the W(310) surface (Im-3m) was studied in DFT (r2SCAN), where its surface energy per unit area equals 4.08 J/m2. Experiment gives W (Im-3m) a mean surface energy of 3 J/m².
Within DFT (r2SCAN), Ti9O2N4 (P-3c1) is found to have a C11 of 428 GPa, a C12 of 129 GPa, a C13 of 137 GPa, a C33 of 420 GPa, a C44 of 128 GPa and a C14 of 6.5 GPa.